Y₂S₃ (yttrium sulfide) (space group #206); HSE06 hybrid DFT; calculated band gap: 3.14 eV; vs experiment: Y2S3 (monoclinic, P21/m): band gap 2.58 eV
monoclinic HfO2 (space group P21/c), Ca on Hf's site next to Ca on Hf's site; r2SCAN meta-GGA (remark: the host may rearrange around Ca_Hf–Ca_Hf(-2)); metastable E(−2/−3) - E_VBM: 1.49 eV
In11 Mg1 Sr1 (space group #12); r2SCAN meta-GGA; hyperbolic bandwidth: 0.00 eV; interband ε_2 averaged over 800–2500 nm: 91
Ba1 La1 N7 Si4 (space group #186); r2SCAN meta-GGA; average atomic basin volume of barium from Bader analysis: 23.1 Å³; average atomic basin volume of lanthanum from Bader analysis: 17.4 Å³; average atomic basin volume of silicon from Bader analysis: 3.6 Å³; average atomic basin volume of nitrogen from Bader analysis: 16.0 Å³
Ga1 Ho1 Pd1 (space group #62); r2SCAN meta-GGA; crystal density: 9.84 g/cc; decomposition energy ΔE_d (compound minus competing phases): -39 meV/atom; electronic density of states at the Fermi level N(E_F): 0.53 per eV per atom
La4 Sb1 Se1 Te2 (space group #10), temperature: 600 K; r2SCAN+rVV10; third- to second-order force ratio F_3/F_2 in percent at classical thermal displacements: 25; four-phonon share of heat-carrying phonon scattering in per cent: 21; off-diagonal contribution to lattice thermal conductivity in percent: 4
Al1 Ga1 In1 N3 (space group #156); DFT (PBEsol) (remark: doubtful); average high-frequency dielectric constant: 6.798; direction-averaged lattice contribution to the thermal conductivity at 300 K: 63.42 W m⁻¹ K⁻¹; in-plane (⊥ c) lattice thermal conductivity at 300 K: 75.19 W m⁻¹ K⁻¹; lattice thermal conductivity κ_L along c at 300 K: 39.87 W m⁻¹ K⁻¹; average lattice thermal conductivity of the isotopically pure crystal at 300 K: 65.06 W m⁻¹ K⁻¹; directionally averaged long-wavelength refractive index: 2.607
Ba1 Ge2 Pd1 (space group #59); r2SCAN meta-GGA; plasma frequency ω_p: 3.94 eV; r.m.s. Fermi speed: 7.04 ×10⁵ m/s; product of electrical resistivity ρ and carrier mean free path λ: 23.3 ×10⁻¹⁶ Ω m²; ħω_p,min: 1.24 eV; plasma frequency along the direction where it is highest: 5.03 eV; resistivity × MFP along the best axis: 14.8 ×10⁻¹⁶ Ω m²
Ag2 Mn1 S4 Sr1 (space group #121); r2SCAN with spin–orbit coupling; m_L(Ag) with spins along the c direction: 0.026 μB; m_L(S) with spins along the c direction: -0.003 μB; orbital moment per Ag atom (M ∥ a): 0.009 μB; orbital moment per S atom (M ∥ a): 0.000 μB
Ge1 Lu2 O5 (space group #14); HSE06 hybrid DFT; calculated smallest direct band-gap energy E_g,dir: 5.47 eV; calculated E_gap with SO coupling: 5.46 eV; calculated smallest direct gap including spin–orbit coupling (SOC): 5.46 eV
B4 O12 Sc3 Y1 (space group #2), temperature: 600 K; r2SCAN meta-GGA; median mean free path of heat carriers: 9.5 nm; median group velocity v_g of the heat carriers: 3.7 km/s; median phonon lifetime (heat-carrying modes): 2.2 ps
ordered Cd₀.₂₅Zn₀.₇₅S (space group #160), P = 1.5 GPa; r2SCAN meta-GGA; unit-cell parameter a: 3.852 Å; lattice parameter c: 38.34 Å; crystal density: 4.416 g/cc; mean distance to the closest neighbouring atom: 2.340 Å; shortest bond length from S to its first coordination sphere: 2.307 Å; longest S bond length in the first coordination shell: 2.509 Å
Gd1 Ge1 Zn1 (space group #194); r2SCAN meta-GGA; Ge quadrupolar coupling magnitude: 14.3 MHz; maximum germanium nuclear quadrupole resonance (NQR) frequency: 2.38 MHz
InGaSb2 (space group I-42d); r2SCAN+rVV10; centroid of the phonon DOS: 132 cm^-1; equivalent Debye temperature for the first phonon frequency moment: 253 K; largest phonon band gap: 18 cm^-1; E_ZPE: 24.6 meV/atom; specific heat at constant volume at 298 K: 0.224 J g⁻¹ K⁻¹
Ca2 Ni1 Pd3 Sb4 (space group #115); r2SCAN meta-GGA; ρλ product along the least favorable axis: 25.5 ×10⁻¹⁶ Ω m²
Ba3Al4O9 (space group P-1), interstitial Al, in the growth that favours it most; r2SCAN with HSE06 band edges (remark: further charges may be stable); formation energy (E_F = E_g/2): 0.70 eV
RbNa2TaSe4 (space group I-42m), (100) surface, 11.3 Å film; BEEF-vdW; calculated direct band gap: 1.919 eV
Cr1 Ga2 Ru3 (space group #123); r2SCAN meta-GGA; number of 3d electrons per chromium atom in filled states: 4.9; Cr 3d-band center vs. E_F (occupied states): -2.42 eV; number of 4d electrons per ruthenium atom in filled states: 7.4; Ru 4d-band center vs. E_F (occupied states): -2.48 eV; number of 4s electrons per gallium atom in filled states: 1.0; Ga 4s-band center vs. E_F (occupied states): -7.55 eV
Cd4 P3 Rb1 (space group #166); HSE06 hybrid DFT; calculated smallest direct band-gap energy E_g,dir: 0.60 eV; calculated E_gap with SO coupling: 0.57 eV; calculated smallest direct gap including spin–orbit coupling (SOC): 0.57 eV
Fe1 Ir1 Pt2 Rh4 (space group #10); r2SCAN meta-GGA; 3d-projected local density of states at the Fermi level per eV per iron atom: 0.45; 4d-projected local density of states at the Fermi level per eV per rhodium atom: 1.06; 5d-projected local density of states at the Fermi level per eV per iridium atom: 0.73; 5d-projected local density of states at the Fermi level per eV per platinum atom: 0.94
F4 Mn1 V1 (space group #65); r2SCAN+U; first-order pressure coefficient of the electronic gap: 10.7 meV/GPa; calculated ∂E_g/∂(ln V): -1.05 eV; calculated V(∂E_g^dir/∂V): 0.07 eV; volume scaling exponent of the magnetic moment: 0.07; bulk modulus of elasticity: 98.0 GPa
C₆H₄Br₂O₂S (space group #7), -2% isotropic strain within the (001) plane; r2SCAN+D3(BJ)-ATM; electron effective mass: 1.02 m0
As1 Ga3 Se1 Te2 (space group #8); r2SCAN+rVV10; energy above the ground-state hull: 17 meV/atom; cohesive energy of the solid: 3.30 eV per atom; crystal density: 5.41 g/cc; energy of formation including the spin-orbit interaction: -0.455 eV per atom
K1 Mg4 Sb3 (space group #166); r2SCAN meta-GGA; electron effective mass: 0.30 m0